First-principles data

C₂₂H₂₀Mn₂N₄O₁₂P₂ (space group No. 2)
functional: r2SCAN+rVV10
distance to the convex hull: 183 meV atom⁻¹
E_coh per atom: 5.19 eV per atom
mass density: 1.84 g/cm^3

Br₄FeMn (space group No. 12)
functional: r2SCAN+U+rVV10
distance to the convex hull: 2 meV atom⁻¹
mass density: 4.54 g/cm^3

Ag3NpCl7 (space group Cm)
functional: r2SCAN+U
distance to the convex hull: 46 meV atom⁻¹
mass density: 4.24 g/cm^3

Ba₄Bi₃KO (space group No. 140)
functional: r2SCAN+rVV10
distance to the convex hull: 0.0 meV atom⁻¹
E_coh per atom: 3.75 eV per atom
mass density: 6.06 g/cm^3
DFT+SOC formation energy: -1.482 eV per atom

CH₄MoN₂O₄ (space group No. 13)
functional: r2SCAN+rVV10
distance to the convex hull: 21 meV atom⁻¹
E_coh per atom: 4.76 eV per atom
mass density: 2.86 g/cm^3

BiNaS₄Si (space group No. 14)
functional: r²SCAN
distance to the convex hull: 1 meV atom⁻¹
E_coh per atom: 3.67 eV per atom
mass density: 3.78 g/cm^3
DFT+SOC formation energy: -0.788 eV per atom

Rb2PbZnF6 (space group Fm-3m)
functional: r²SCAN
distance to the convex hull: 25 meV atom⁻¹
E_coh per atom: 3.85 eV per atom
mass density: 5.32 g/cm^3
DFT+SOC formation energy: -2.705 eV per atom

UPu2S4 (space group Pbam)
functional: r²SCAN
distance to the convex hull: 77 meV atom⁻¹
E_coh per atom: 5.43 eV per atom
mass density: 8.25 g/cm^3
DFT+SOC formation energy: -1.982 eV per atom

CaNaPS₄ (space group No. 11)
functional: r²SCAN
distance to the convex hull: 0.0 meV atom⁻¹
E_coh per atom: 3.86 eV per atom
mass density: 2.28 g/cm^3

AgPd(BF4)2 (space group C2/m)
functional: r²SCAN
distance to the convex hull: 74 meV atom⁻¹
E_coh per atom: 4.56 eV per atom
mass density: 3.78 g/cm^3

C₈H₂₂CeCl₃O₃ (space group No. 2)
functional: r2SCAN+rVV10
distance to the convex hull: 51 meV atom⁻¹
E_coh per atom: 4.16 eV per atom
mass density: 1.83 g/cm^3

CoN₂Sr₂ (space group No. 12)
functional: r²SCAN
distance to the convex hull: 50 meV atom⁻¹
E_coh per atom: 4.21 eV per atom
mass density: 4.90 g/cm^3

Br₅Cl₂Pb₂Rb₃ (space group No. 139)
functional: r2SCAN+rVV10
distance to the convex hull: 87 meV atom⁻¹
E_coh per atom: 3.12 eV per atom
mass density: 3.95 g/cm^3
DFT+SOC formation energy: -1.514 eV per atom

Cl₇Cs₂Sb (space group No. 225)
functional: r2SCAN+rVV10
distance to the convex hull: 76 meV atom⁻¹
E_coh per atom: 2.86 eV per atom
mass density: 3.31 g/cm^3
DFT+SOC formation energy: -1.504 eV per atom

Bi₂Rb₃SbTe₆ (space group No. 12)
functional: r2SCAN+rVV10
distance to the convex hull: 1 meV atom⁻¹
E_coh per atom: 2.80 eV per atom
mass density: 5.72 g/cm^3
DFT+SOC formation energy: -0.640 eV per atom

F₆GaInSn (space group No. 156)
functional: r2SCAN+rVV10
distance to the convex hull: 80 meV atom⁻¹
E_coh per atom: 4.10 eV per atom
mass density: 4.95 g/cm^3
DFT+SOC formation energy: -2.488 eV per atom